{"formula": "Pt₂Pd₂GeNi", "sg": "Pmmm, orthorhombic", "xc": "GGA-PBEsol", "cell volume [Å³]": 93.86, "number of atoms in the cell": 6, "volume per atom [Å³]": 15.64}
{"formula": "GaP (gallium(III) phosphide)", "xc": "GGA-PBE", "conventional cell volume [Å³]": 167.3, "number of atoms in the cell": 8}
{"formula": "VZr₂C₃", "sg": "P-3m1, trigonal", "xc": "GGA-PBEsol", "unit cell volume [Å³]": 68.01, "number of formula units Z": 1}
{"formula": "Ruddlesden-Popper Sr2ZrO4", "sg": "I4/mmm", "xc": "rigid-ion Morse (force field)", "cell volume V [Å³]": 221.7, "number of formula units Z": 2}
{"formula": "Cd3ZnSe3Te", "sg": "P3m1", "xc": "GGA-PBEsol", "volume of the conventional unit cell [Å³]": 224.6, "number of formula units Z": 1}
{"formula": "MnTlRbCl₄", "sg": "P2₁/m, monoclinic", "xc": "r2SCAN+U+rVV10", "unit-cell volume (14 atoms) [Å³]": 414.4, "volume per atom [Å³]": 29.60}
{"formula": "TcSi₂₃O₄₇B", "sg": "P1, triclinic", "xc": "r²SCAN", "unit cell volume [Å³]": 918.7, "number of formula units Z": 1}
{"formula": "Al₃Cu", "sg": "P4/mmm, tetragonal", "xc": "r²SCAN", "cell volume (4 atoms) [Å³]": 58.31}
{"formula": "Ba2PdAg3Ga4", "sg": "P-4m2", "xc": "r²SCAN", "conventional cell volume [Å³]": 229.8, "number of formula units Z": 1}
{"formula": "Cu2TlAlS4", "sg": "I-42m", "xc": "r²SCAN", "cell volume V (16 atoms) [Å³]": 323.1}
{"formula": "InLu₃C", "sg": "Pm-3m, cubic", "xc": "DFT-LDA", "volume of the conventional unit cell [Å³]": 100.9, "number of formula units Z": 1}
{"formula": "FeSi-type ruthenium monosilicide", "xc": "HSE", "cell volume [Å³]": 102.7, "number of formula units Z": 4, "volume per atom [Å³]": 12.84}
{"formula": "Zn₄RuPt₅", "sg": "P4/mmm, tetragonal", "xc": "GGA-PBEsol", "cell volume [Å³]": 142.2, "number of atoms in the cell": 10}
{"formula": "CrMg₁₄CaO₁₆", "sg": "Pmmm, orthorhombic", "xc": "HSE", "unit cell volume (Z = 1) [Å³]": 310.4}
{"formula": "ZnHg4STe4", "sg": "Imm2", "xc": "PET-OMAD-S (machine-learned potential)", "unit cell volume [Å³]": 622.6, "number of formula units Z": 2}
{"formula": "CsMg4P2As", "sg": "P4/mmm", "xc": "HSE", "conventional cell volume (Z = 1) [Å³]": 207.3}
{"formula": "Ti₆Al₆Mg₁₁O₃₂", "sg": "C2/m, monoclinic", "xc": "HSE", "conventional cell volume (Z = 2) [Å³]": 1135}
{"formula": "cubic LaAlO3", "sg": "Pm-3m", "xc": "WC", "conventional cell volume [Å³]": 54.14, "number of formula units Z": 1}
{"formula": "Zn₂MgSe₃", "sg": "Imm2, orthorhombic", "xc": "r²SCAN", "unit cell volume [Å³]": 286.7, "number of atoms in the cell": 12, "volume per atom [Å³]": 23.89}
{"formula": "Sc6Ru4FeCo", "sg": "P4/mmm", "xc": "HSE", "remark": "doubtful", "cell volume V [Å³]": 198.8, "number of formula units Z": 1}
{"formula": "Pt₂Ta", "sg": "Pnma, orthorhombic", "xc": "r²SCAN", "volume of the conventional unit cell [Å³]": 191.2, "number of formula units Z": 4}
{"formula": "Al₂Ca₂Se₅", "sg": "P-3m1, trigonal", "xc": "PBEsol+D3(BJ)", "cell volume V (Z = 1) [Å³]": 218.8}
{"formula": "orthorhombic perovskite strontium zirconium oxide", "sg": "Pnma, orthorhombic", "xc": "r2SCAN+D4", "conventional cell volume (20 atoms) [Å³]": 276.2}
{"formula": "NbTiCAs", "sg": "P-6m2, hexagonal", "xc": "PET-OMat-S (machine-learned potential)", "cell volume V [Å³]": 111.3, "number of formula units Z": 2}
{"formula": "PdGe2", "sg": "Pnnm", "xc": "GAM", "unit cell volume [Å³]": 113.2, "number of formula units Z": 2}
{"formula": "Zr3W4N12", "sg": "P4/nbm", "xc": "r²SCAN", "unit cell volume (38 atoms) [Å³]": 509.2}
{"formula": "Cu₂TaYSi₄", "sg": "P4mm, tetragonal", "xc": "optB88-vdW", "conventional cell volume (Z = 1) [Å³]": 129.6}
{"formula": "Zn₅MgHg₂Cd₂Se₁₀", "sg": "Pm, monoclinic", "xc": "GGA-PBEsol", "conventional cell volume [Å³]": 503.4, "number of formula units Z": 1}
{"formula": "NiCaTeO₆", "sg": "P312, trigonal", "xc": "r2SCAN+U", "unit cell volume [Å³]": 109.4, "number of formula units Z": 1}
{"formula": "Ca2FeH6", "sg": "Fm-3m", "xc": "GGA-PBEsol", "unit cell volume [Å³]": 332.2, "number of atoms in the cell": 36}
{"formula": "BaBi2PdO5", "sg": "P4/mbm", "xc": "SevenNet-0 (machine-learned potential)", "volume of the unit cell (18 atoms) [Å³]": 279.4, "volume per atom [Å³]": 15.52}
{"formula": "W₇Ta₂Na₂H₁₁", "sg": "I-4m2, tetragonal", "xc": "r²SCAN", "unit cell volume [Å³]": 454.1, "number of formula units Z": 2}